{"compound": "LiTaO2", "space_group": "P63/mmc, No. 194", "system": "Mg_i center", "method": "DFT (r2SCAN)", "remark": "with one Li atom pushed out of its site", "volume that one added Mg atom takes up [Å³]": 9.0}